Computed values

Compound; Space group; Method; Result
Ta2AlTiO8; I-4; r2SCAN meta-GGA; conventional cell volume (24 atoms) 239.7 Å³
Co3Ru3MoTi; P4mm; PET-OMat-S (machine-learned potential); "cell volume V (Z = 1) 103.5 Å³; volume per atom 12.94 Å³"
Mg4Ge2SnSiN8; P1; PET-OMAD-S (machine-learned potential); "volume of the unit cell 192.1 Å³; number of atoms in the cell 16"
BeCo2Ge2; P-3m1; r2SCAN meta-GGA; cell volume V (5 atoms) 59.95 Å³